HSE06 with spin–orbit coupling run on LaAgSnTe3 (P21/m), electrons finished: Seebeck coefficient S at T = 600 K and doping concentration 1e+18 cm⁻³ = -611 μV K⁻¹, Seebeck coefficient S at T = 600 K and doping concentration 1e+19 cm⁻³ = -415 μV K⁻¹, Seebeck coefficient S at T = 600 K and doping concentration 1e+20 cm⁻³ = -229 μV K⁻¹, Seebeck coefficient S at T = 600 K and doping concentration 1e+21 cm⁻³ = -72 μV K⁻¹
HSE06 with spin–orbit coupling run on ScCuSi (Pnma, #62), free carriers (electrons) finished: Seebeck coefficient S at T = 600 K and doping concentration 1e+18 cm⁻³ = 7 μV K⁻¹, Seebeck coefficient S at T = 600 K and doping concentration 1e+19 cm⁻³ = 6 μV K⁻¹, Seebeck coefficient S at T = 600 K and doping concentration 1e+20 cm⁻³ = 4 μV K⁻¹, Seebeck coefficient S at T = 600 K and doping concentration 1e+21 cm⁻³ = -20 μV K⁻¹